Within DFT (PBEsol), monoclinic SrPdO₃ in C2/m, #12 is found to have a conventional cell volume (20 atoms) of 266.7 Å³.
rhombohedral strontium carbonate in R3m, #160 was studied in BEEF-vdW, where its unit cell volume (hexagonal axes, Z = 3) equals 205.7 Å³ and its volume per atom equals 13.72 Å³.
Within MACE-MPA-0 (machine-learned potential), rhombohedral Mg₂Pb₃S₃Se₂ in R3̄m, #166 is found to have a volume of the unit cell (hexagonal axes) of 738.2 Å³ and a number of atoms in the cell of 30.
Zr4Zn3 in I4/mmm was studied in DFT (r2SCAN), where its unit-cell volume equals 271.0 Å³ and its number of atoms in the cell equals 14.
orthorhombic TiRu₂ in Cmmm, #65 was studied in DFT (PBEsol), where its unit cell volume (Z = 4) equals 168.4 Å³.
Ti4BN2 in Cmcm was studied in DFT (r2SCAN), where its unit cell volume equals 309.4 Å³, its number of formula units Z equals 4 and its volume per atom equals 11.05 Å³.
InGa5Se5S in Cm was studied in r²SCAN+D3(BJ)-ATM, where its unit cell volume (24 atoms) equals 600.2 Å³.
tetragonal Ti₂FeIr₂CuGa₂ in P4̄m2, #115 was studied in DFT (r2SCAN), where its unit cell volume equals 108.6 Å³, its number of formula units Z equals 1 and its volume per atom equals 13.57 Å³.
Within rVV10, trigonal W₂S₃Te in P3m1, #156 is found to have a cell volume of 122.1 Å³ and a number of formula units Z of 1.
RhIr3 in Fmmm was studied in SCAN+rVV10, where its cell volume (Z = 4) equals 216.0 Å³ and its volume per atom equals 13.50 Å³.
Gd3As2Bi in P-3m1 was studied in DFT (PBEsol), where its volume of the unit cell (Z = 1) equals 158.9 Å³.
Cd3Zn2Se4Te in Cm was studied in DFT (PBE), where its unit-cell volume equals 567.2 Å³ and its number of formula units Z equals 2.